First-principles data

* CsKTaBr4I2 [I-4m2]: DFT-LDA unit cell volume 582.5 Å³, number of atoms in the cell 18
* NbVSi2 [Immm]: vdW-DF-cx unit cell volume 114.6 Å³, number of formula units Z 2, volume per atom 14.32 Å³
* VSe [P-6m2]: PET-OMat-S (machine-learned potential) unit cell volume 31.96 Å³, number of atoms in the cell 2
* AuIn2 [I4/mcm]: HSE unit cell volume 267.1 Å³, number of atoms in the cell 12, volume per atom 22.26 Å³
* SiO2 [P213]: MACE-MPA-0 (machine-learned potential) unit cell volume (Z = 8) 380.5 Å³
* GaSe [P-62c]: r²SCAN+rVV10 unit cell volume 1421 Å³, number of atoms in the cell 56, volume per atom 25.37 Å³
* Na4Au2PAs [Amm2]: PET-OMat-S (machine-learned potential) unit cell volume (16 atoms) 364.4 Å³
* Ru2MnGe [Fm-3m]: r²SCAN unit cell volume (Z = 4) 214.2 Å³
* CaPdIn4 [Cmcm]: r²SCAN+rVV10 unit cell volume (24 atoms) 557.3 Å³
* Ba2Rh2Zn [C2/c]: r²SCAN unit cell volume (Z = 4) 492.2 Å³
* clinopyroxene NaMnGe2O6: r²SCAN unit cell volume 464.0 Å³, number of atoms in the cell 40, volume per atom 11.60 Å³
* KB2AsO6 [R-3]: SevenNet-l3i5 (machine-learned potential) unit cell volume (hexagonal axes) 358.3 Å³, number of formula units Z 3
* NiCu2Zn3 [P-3m1]: PET-OMat-S (machine-learned potential) unit cell volume (12 atoms) 151.5 Å³
* V3Mn4Si [R-3m]: GGA-PBEsol unit cell volume (hexagonal axes) 269.3 Å³, number of formula units Z 3, volume per atom 11.22 Å³
* CoCuAl2 [Imm2]: MACE-MPA-0 (machine-learned potential) (remark: doubtful: it relaxed to a cell whose proportions differ from the given one's by over 8%) unit cell volume (Z = 2) 99.06 Å³, volume per atom 12.38 Å³
* HfZr2S3Se3 [Cm]: rev-vdW-DF2 unit cell volume 425.7 Å³, number of atoms in the cell 18, volume per atom 23.65 Å³
* TlIn7P8 [P3m1]: r²SCAN+rVV10 unit cell volume 411.2 Å³, number of formula units Z 1
* ReCoGa4 [F222]: r²SCAN unit cell volume (24 atoms) 330.5 Å³
* Na2AlUS5 [Cmc21]: r²SCAN unit cell volume (Z = 4) 869.4 Å³
* Li3Cr3TiO8 [R-3m]: r²SCAN+U unit cell volume (hexagonal axes, 45 atoms) 428.4 Å³
* Mg2MnAl3 [R-3m]: r²SCAN unit cell volume (hexagonal axes) 310.1 Å³, number of atoms in the cell 18
* rutile PtO2: vdW-DF unit cell volume (6 atoms) 70.26 Å³, volume per atom 11.71 Å³
* AuS2Cl [C2221]: rVV10 unit cell volume (Z = 4) 401.3 Å³
* Ni14GeSi [P4/mmm]: r²SCAN unit cell volume (16 atoms) 170.6 Å³